Calculated properties

## LaFeSi3 (I4mm)
HSE12s results
theoretical VBM–CBM gap: 0.00 eV

## TiNbMo2O6 (R3)
r2SCAN results
ρ_calc: 6.431 g/cc
mean nearest-neighbor separation: 2.026 Å
a: 4.996 Å
c: 15.36 Å
average Nb-site bond length (6 nearest neighbors): 2.154 Å